Computed values

When γ-InSe (R3m) is calculated with HSE06+D3, the conventional cell volume (hexagonal axes, Z = 6) is 361.3 Å³.
We ran r²SCAN on Na$_2$LiAlI$_4$ (I4/mmm) and found that its unit cell volume is 528.2 Å³ and its number of formula units Z is 2.
When TaCl4 (C2/m) is calculated with PBEsol, the unit cell volume is 535.4 Å³ and the number of formula units Z is 4.
We ran vdW-DF3-opt2 on RbOs$_2$O$_6$ (Fd$\bar{3}$m) and found that its unit cell volume (72 atoms) is 1044 Å³.
We ran PBEsol on ZrSnSe$_4$ (Imma) and found that its unit cell volume is 638.2 Å³ and its number of atoms in the cell is 24.
We ran PBEsol on In$_3$PSb$_2$ (Cm) and found that its unit cell volume is 302.1 Å³ and its number of formula units Z is 2.
When HgZnIn4O8 (F-43m) is calculated with SevenNet-0 (machine-learned potential), the unit cell volume (56 atoms) is 789.4 Å³.
When Ag$_2$CdSiSe$_4$ (I$\bar{4}$2m) is calculated with r2SCANh, the conventional cell volume (Z = 2) is 410.4 Å³.